crystal & symmetry & case & functional & result \\
\hline
Ti$_{2}$NbMoSe$_{8}$ & #8 & ε$_{biax}$ = +1.5% in the (100) plane & DFT-HSE06 & density of states within about 0.4 eV of the Fermi level 0.172 states/eV per atom; spin polarisation near the Fermi level 12.47 %; largest spin moment on one atom 0.529 μB \\
Fe3Co3PdNi5 & Pmm2 & at 8 GPa & SOGGA & density of states within about 0.4 eV of the Fermi level 0.838 states/eV per atom; spin polarisation near the Fermi level -47.67 %; largest spin moment on one atom 2.792 μB \\
SnGe$_{3}$C$_{2}$ & #156 & neutral germanium vacancy (V$_{Ge}$) (site 1 of 3), 24-atom host supercell & v2-sregTM & density of states within about 0.4 eV of the Fermi level 0.213 states/eV per atom \\
SnSi$_{3}$C$_{2}$Ge$_{2}$ & #6 & neutral silicon vacancy (V$_{Si}$) (site 5 of 6), 32-atom host supercell & BEEF-vdW & density of states within about 0.4 eV of the Fermi level 0.202 states/eV per atom \\
Ta2CoRu3 & R-3m & - & vdW-DF-C09 & density of states within about 0.4 eV of the Fermi level 1.198 states/eV per atom \\
CaMg$_{2}$Zn$_{9}$ & #12 & substitutional aluminum impurity at the zinc site (Al$_{Zn}$) (site 2 of 3), 1 in every 27 substituted & DFT-r2SCAN & density of states within about 0.4 eV of the Fermi level 0.264 states/eV per atom \\
WMo2O8 & P-3m1 & +1.5% biaxial strain in the (0001) plane & r2SCAN+rVV10 & density of states within about 0.4 eV of the Fermi level 0.285 states/eV per atom; energy relative to the unstrained cell 3.006 meV/atom; mean in-plane stress, positive in tension 2.148 GPa \\
Hf$_{4}$CN & #65 & substitutional tungsten impurity at the hafnium site (W$_{Hf}$) (next to 2 C and 1 N), 1 in every 16 substituted & DFT-PBEsol & density of states within about 0.4 eV of the Fermi level 0.449 states/eV per atom \\
Ca$_{2}$Pd$_{4}$AlGe$_{3}$ & #115 & neutral native palladium interstitial (Pd$_{i}$), 30-atom host supercell & HSE12 & density of states within about 0.4 eV of the Fermi level 0.350 states/eV per atom \\
La2Ir3ZnGe4 & C222 & - & vdW-DF-C09 & density of states within about 0.4 eV of the Fermi level 0.597 states/eV per atom \\
Ti$_{2}$Ta$_{2}$Ru$_{3}$Cu & #160 & neutral titanium vacancy (V$_{Ti}$) (next to 3 Cu and 5 Ru), 32-atom host supercell & DFT-PBEsol & density of states within about 0.4 eV of the Fermi level 0.549 states/eV per atom \\
TaNbSi2P2 & P4mm & S substituting for P (next to 4 Nb, 4 P and 1 Ta), 1 in 16 & DFT-r2SCAN & density of states within about 0.4 eV of the Fermi level 0.223 states/eV per atom \\